Al5CoCu4 in No. 123 was studied in PBEsol+DMFT, where its electronic heat capacity coefficient γ equals 10.92 mJ/(mol K²).

Within r²SCAN, RbK(NO3)2 in C2/c is found to have a vibrational entropy (50 K) of 46 J/(mol K), a vibrational entropy (100 K) of 117 J/(mol K), a vibrational entropy (200 K) of 211 J/(mol K), a vibrational entropy (298 K) of 274 J/(mol K), a vibrational entropy (600 K) of 407 J/(mol K) and a vibrational entropy (1000 K) of 520 J/(mol K).